hybrid DFT (HSE06) gives Cu$_{2}$CdSnTe$_{2}$Se$_{2}$ (space group Fmm2) a calculated lowest direct bandgap of 0.49 eV. r2SCAN+rVV10 predicts that Rb$_{4}$GaBr$_{7}$ (space group C2) has a calculated lowest direct bandgap of 2.98 eV. hybrid DFT (HSE06) predicts that RbGa$_{3}$P$_{6}$O$_{20}$ (space group C222$_{1}$) has a calculated lowest direct bandgap of 6.89 eV and a calculated E$_{g}$ (with SOC) of 6.85 eV. hybrid DFT (HSE06) predicts that MgInGaO4 (space group Imma) has a calculated lowest direct bandgap of 3.68 eV and a calculated E$_{g}$ (with SOC) of 3.68 eV. hybrid DFT (HSE06) gives AgCuSiTe$_{3}$ (space group Cc) a calculated lowest direct bandgap of 0.87 eV. r2SCAN+U predicts that V$_{4}$O$_{7}$F$_{5}$ (space group P1) has a calculated lowest direct bandgap of 0.80 eV. hybrid DFT (HSE06) gives SrSe$_{3}$ (space group P$\bar{4}$) a calculated lowest direct bandgap of 1.99 eV. hybrid DFT (HSE06) predicts that CdPtCl$_{6}$ (space group P$\bar{3}$1c) has a calculated lowest direct bandgap of 3.38 eV, a calculated E$_{g}$ (with SOC) of 3.39 eV and a calculated spin-orbit-corrected direct band-gap energy of 3.39 eV. hybrid DFT (HSE06) predicts that trigonal VSnTlI6 (space group P312, #149) has a calculated lowest direct bandgap of 0.79 eV and a calculated E$_{g}$ (with SOC) of 0.55 eV. r2SCAN+rVV10 predicts that CsTlHgBr$_{6}$ (space group P312) has a calculated lowest direct bandgap of 1.89 eV and a calculated E$_{g}$ (with SOC) of 1.79 eV. hybrid DFT (HSE06) predicts that Cu2ReCl6 (space group R-3) has a calculated lowest direct bandgap of 2.28 eV. hybrid DFT (HSE06) predicts that Cs$_{6}$HCl$_{3}$F$_{2}$ (space group C2/m) has a calculated lowest direct bandgap of 4.72 eV and a calculated E$_{g}$ (with SOC) of 4.68 eV. r2SCAN+rVV10 predicts that MgZnAs$_{2}$ (space group Pca2$_{1}$) has a calculated lowest direct bandgap of 0.70 eV. hybrid DFT (HSE06) predicts that KHTeOF4 (space group P21) has a calculated lowest direct bandgap of 6.97 eV and a calculated E$_{g}$ (with SOC) of 6.71 eV.